Calculated properties

Compound	Symmetry	Method	Cell volume [Å³]	Number of formula units Z
HfTaS2Te2	P2/m	r2SCAN+D3(BJ)	147.9	1